Calculated properties

compound & space group & theory & band gap E_g neglecting spin-orbit coupling (r2SCAN) [eV] \\
\hline
natisite-type lithium titanium silicate & - & r2SCAN & 3.84 \\
C8H12BrNO3 & P1, #1 & r2SCAN & 3.55 \\
Sr6CaHf(BO3)6 & R-3, #148 & r2SCAN & 5.31 \\
BaSrCaMoO6 & F-43m, #216 & r2SCAN & 2.48 \\
rubidium hexafluorohafnate & P4_2/mnm, #136 & r2SCAN & 7.52 \\
Sr11P10 & Immm & r2SCAN & 0.46 \\
FeZr6Cl14 & Cmce, #64 & r2SCAN & 1.69 \\
Na3AsS4 & I-43m & r2SCAN & 1.95 \\